DFT results

Calculations on GaTe [R-3m] with r2SCAN+rVV10 and r2SCAN yield a frequency of the most intense IR-active phonon of 180 cm^-1, an integrated molar absorption coefficient of the strongest IR band of 204 km/mol, a total IR intensity of 216 km/mol and a wavenumber of the highest-lying longitudinal polar phonon of 204 cm^-1.
With r²SCAN, we obtain for Ta2O5 [Cmcm] a frequency of the most intense IR-active phonon of 533 cm^-1, an integrated molar absorption coefficient of the strongest IR band of 2757 km/mol, a total IR intensity of 9238 km/mol and a wavenumber of the highest-lying longitudinal polar phonon of 931 cm^-1.
With r²SCAN, we obtain for ZnAl4O7 [C2/c] a frequency of the most intense IR-active phonon of 567 cm^-1, an integrated molar absorption coefficient of the strongest IR band of 1275 km/mol, a total IR intensity of 7958 km/mol and a wavenumber of the highest-lying longitudinal polar phonon of 975 cm^-1.
With r²SCAN, we obtain for CdAl4As4S [R3m] a frequency of the most intense IR-active phonon of 357 cm^-1, an integrated molar absorption coefficient of the strongest IR band of 1964 km/mol, a total IR intensity of 3593 km/mol and a wavenumber of the highest-lying longitudinal polar phonon of 473 cm^-1.
Calculations on Ca3Mn2Si3O12 [I41/a] with r2SCAN+U and PBEsol+U yield a frequency of the most intense IR-active phonon of 812 cm^-1, an integrated molar absorption coefficient of the strongest IR band of 2969 km/mol, a total IR intensity of 16744 km/mol and a wavenumber of the highest-lying longitudinal polar phonon of 977 cm^-1.
Calculations on La2AgCuO2Se2 [P-4m2] with r²SCAN yield a frequency of the most intense IR-active phonon of 294 cm^-1, an integrated molar absorption coefficient of the strongest IR band of 2858 km/mol, a total IR intensity of 5428 km/mol and a wavenumber of the highest-lying longitudinal polar phonon of 532 cm^-1.
Calculations on Sm2SnS5 [Pbam] with r²SCAN yield a frequency of the most intense IR-active phonon of 207 cm^-1, an integrated molar absorption coefficient of the strongest IR band of 1195 km/mol, a total IR intensity of 4290 km/mol and a wavenumber of the highest-lying longitudinal polar phonon of 343 cm^-1.
Calculations on Mg2FeTa2O8 [C2/c] with r2SCAN+U and HSE06 yield a frequency of the most intense IR-active phonon of 474 cm^-1, an integrated molar absorption coefficient of the strongest IR band of 1445 km/mol, a total IR intensity of 11569 km/mol and a wavenumber of the highest-lying longitudinal polar phonon of 862 cm^-1.
With r²SCAN, we obtain for BaIn2O4 [P21/c] a frequency of the most intense IR-active phonon of 296 cm^-1, an integrated molar absorption coefficient of the strongest IR band of 676 km/mol, a total IR intensity of 4816 km/mol and a wavenumber of the highest-lying longitudinal polar phonon of 714 cm^-1.
With r2SCAN+U and HSE06, we obtain for Ba3YFe2O9 [P3m1] a frequency of the most intense IR-active phonon of 572 cm^-1, an integrated molar absorption coefficient of the strongest IR band of 2070 km/mol, a total IR intensity of 15784 km/mol and a wavenumber of the highest-lying longitudinal polar phonon of 772 cm^-1.
Calculations on α-HIO3 with r2SCAN+rVV10 and r2SCAN yield a frequency of the most intense IR-active phonon of 3121 cm^-1, an integrated molar absorption coefficient of the strongest IR band of 1957 km/mol, a total IR intensity of 5140 km/mol and a wavenumber of the highest-lying longitudinal polar phonon of 3182 cm^-1.
With r2SCAN+rVV10 and HSE06, we obtain for CH3CoNa3O7P2 [P21/m] a frequency of the most intense IR-active phonon of 1063 cm^-1, an integrated molar absorption coefficient of the strongest IR band of 1191 km/mol, a total IR intensity of 6338 km/mol and a wavenumber of the highest-lying longitudinal polar phonon of 3776 cm^-1.
With r²SCAN, we obtain for matlockite PbClF a frequency of the most intense IR-active phonon of 68 cm^-1, an integrated molar absorption coefficient of the strongest IR band of 542 km/mol, a total IR intensity of 962 km/mol and a wavenumber of the highest-lying longitudinal polar phonon of 352 cm^-1.
With r2SCAN and HSE06, we obtain for monoclinic KGdW2O8 a frequency of the most intense IR-active phonon of 603 cm^-1, an integrated molar absorption coefficient of the strongest IR band of 1935 km/mol, a total IR intensity of 11392 km/mol and a wavenumber of the highest-lying longitudinal polar phonon of 945 cm^-1.
With r²SCAN, we obtain for BaZn(BO3)F [P-6] a frequency of the most intense IR-active phonon of 1252 cm^-1, an integrated molar absorption coefficient of the strongest IR band of 2645 km/mol, a total IR intensity of 4106 km/mol and a wavenumber of the highest-lying longitudinal polar phonon of 1348 cm^-1.
Calculations on Ca5(BO3)3F [Cm] with r²SCAN yield a frequency of the most intense IR-active phonon of 1257 cm^-1, an integrated molar absorption coefficient of the strongest IR band of 3522 km/mol, a total IR intensity of 12328 km/mol and a wavenumber of the highest-lying longitudinal polar phonon of 1373 cm^-1.
With r²SCAN, we obtain for BaTaVO6 [P3] a frequency of the most intense IR-active phonon of 590 cm^-1, an integrated molar absorption coefficient of the strongest IR band of 4378 km/mol, a total IR intensity of 9999 km/mol and a wavenumber of the highest-lying longitudinal polar phonon of 832 cm^-1.
With r2SCAN+rVV10 and r2SCAN, we obtain for MgTe [P42/mnm] a frequency of the most intense IR-active phonon of 229 cm^-1, an integrated molar absorption coefficient of the strongest IR band of 303 km/mol, a total IR intensity of 526 km/mol and a wavenumber of the highest-lying longitudinal polar phonon of 308 cm^-1. Experimentally, MgTe (phase not stated) has a zone-centre LO phonon of 292 cm⁻¹ (300 K, Raman spectroscopy).
With r²SCAN, we obtain for SrZnO2 [P3121] a frequency of the most intense IR-active phonon of 299 cm^-1, an integrated molar absorption coefficient of the strongest IR band of 679 km/mol, a total IR intensity of 2106 km/mol and a wavenumber of the highest-lying longitudinal polar phonon of 644 cm^-1.
Calculations on SrBi2Te4 [R-3m] with r2SCAN+rVV10 and r2SCAN yield a frequency of the most intense IR-active phonon of 98 cm^-1, an integrated molar absorption coefficient of the strongest IR band of 884 km/mol, a total IR intensity of 2049 km/mol and a wavenumber of the highest-lying longitudinal polar phonon of 169 cm^-1.
With r²SCAN, we obtain for MgTiRhGa [F-43m] a frequency of the most intense IR-active phonon of 167 cm^-1, an integrated molar absorption coefficient of the strongest IR band of 1239 km/mol, a total IR intensity of 1881 km/mol and a wavenumber of the highest-lying longitudinal polar phonon of 342 cm^-1.
With r2SCAN+rVV10 and r2SCAN, we obtain for ZnSb2F12 [P-1] a frequency of the most intense IR-active phonon of 585 cm^-1, an integrated molar absorption coefficient of the strongest IR band of 425 km/mol, a total IR intensity of 2925 km/mol and a wavenumber of the highest-lying longitudinal polar phonon of 724 cm^-1.
With r²SCAN, we obtain for zinc-blende BP [F-43m] a frequency of the most intense IR-active phonon of 819 cm^-1, an integrated molar absorption coefficient of the strongest IR band of 77.9 km/mol, a total IR intensity of 77.9 km/mol and a wavenumber of the highest-lying longitudinal polar phonon of 823 cm^-1. Experimentally, it has a zone-centre LO phonon of 831 cm⁻¹ (sphalerite).
With r²SCAN, we obtain for BaIn2F8 [C2/m] a frequency of the most intense IR-active phonon of 242 cm^-1, an integrated molar absorption coefficient of the strongest IR band of 609 km/mol, a total IR intensity of 2667 km/mol and a wavenumber of the highest-lying longitudinal polar phonon of 487 cm^-1.